Calculated properties

1. F24 Mo1 Na9 Ni3 Sr3 in P1, element: Na: r2SCAN meta-GGA energy above hull after full Na removal 45 meV atom⁻¹